| compound | symmetry | method | result |
|---|---|---|---|
| RbFe4Ni3As2 | R-3m | r2SCAN | rigidity modulus 38 GPa; modulus of elasticity in tension 99 GPa |
| ordered Cd0.5Zn0.5S | #156 | PBEsol | bulk modulus K 68 GPa |